{"formula": "half-Heusler MgCuSb", "sg": "F-43m", "xc": "DFT (r2SCAN)", "total magnetic moment per formula unit [μB]": 0.00}
{"formula": "orthorhombic GdIr4Zn", "sg": "Cmmm", "xc": "DFT (r2SCAN)", "total magnetic moment [μB/formula unit]": 6.51}
{"formula": "tetragonal Al2GeTe", "sg": "I-42d", "xc": "DFT (r2SCAN)", "net moment per formula unit [μB]": 0.00}
{"formula": "orthorhombic ScAl3N4", "sg": "Amm2", "xc": "r2SCANh", "total magnetic moment [μB per formula unit]": 0.00}